* YZrIn (I4mm, #107): N12 unit-cell volume 149.3 Å³, number of formula units Z 2, volume per atom 24.89 Å³
* Cr₃B₄ (Immm, #71): r²SCAN cell volume (14 atoms) 114.8 Å³
* Li₃PtSc₃O₈ (R-3m, #166): r²SCAN unit cell volume (hexagonal axes) 482.4 Å³, number of atoms in the cell 45
* silver metatitanate (P6₃/mcm, #193): r2SCAN+U volume of the unit cell 321.6 Å³, number of atoms in the cell 24
* Mg3CdO4 (P-43m): MACE-MPA-0 (machine-learned potential) unit cell volume 106.4 Å³, number of formula units Z 1, volume per atom 13.30 Å³
* IrPt₃Si₄ (Pm, #6): PET-OMat-S (machine-learned potential) unit cell volume (Z = 1) 120.5 Å³
* BaCaZr₂O₆ (Amm2, #38): GGA-PBEsol volume of the conventional unit cell 287.3 Å³, number of formula units Z 2
* YInV₂O₈ (I-4, #82): AM05 unit cell volume (24 atoms) 273.1 Å³